{"compound": "Hg3Te2S", "space_group": "Cmc21, no. 36", "method": "r2SCAN with spin–orbit coupling", "remark": "The undoped crystal's own electrons and holes change the coefficient by 10 μV/K or more up to 10¹⁹ per cm³ at 300 K, up to 10²⁰ at 600 K and up to 10²⁰ at 900 K, and the second set's often at heavier doping and lower temperature too. Those values, of which some even have their sign reversed, hang on the gap, and on giving electrons and holes the same relaxation time. r2SCAN usually makes a gap too narrow", "intrinsic σ/τ at 300 K [×10¹⁸ per Ω m s]": 0.64, "intrinsic σ/τ at 600 K [×10¹⁸ per Ω m s]": 1.8, "intrinsic σ/τ at 900 K [×10¹⁸ per Ω m s]": 3.2}
{"compound": "β-copper(II) orthovanadate", "method": "r2SCAN meta-GGA", "Cu RMS displacement per axis at 298 K [angstrom]": 0.087, "V RMS displacement per axis at 298 K [angstrom]": 0.073, "O RMS displacement per axis at 298 K [angstrom]": 0.095}
{"compound": "BaAg2S2", "space_group": "P-3m1", "system": "electrons", "method": "HSE06 with spin–orbit coupling", "maximum power factor per unit relaxation time (PF/τ) at 300 K [×10¹⁰ W/(m K² s)]": 1.9, "maximum power factor per unit relaxation time (PF/τ) at 600 K [×10¹⁰ W/(m K² s)]": 5.1, "maximum power factor per unit relaxation time (PF/τ) at 900 K [×10¹⁰ W/(m K² s)]": 9.2}
{"compound": "CoPt2", "space_group": "I41/amd, no. 141", "method": "r2SCAN meta-GGA", "mass density [g/cm³]": 17.53, "formation energy with respect to competing phases [meV per atom]": 26, "cohesive energy [eV atom⁻¹]": 5.49, "DOS at EF [per eV per atom]": 0.80}